Within r²SCAN, rhombohedral Na3Np3PuS8 in R-3m, no. 166 is found to have a states at the Fermi level of 0.46 per eV per atom.
NaAcPb2Se2S2 in Imm2 was studied in r²SCAN, where its volume equals 28.3 Å³/atom.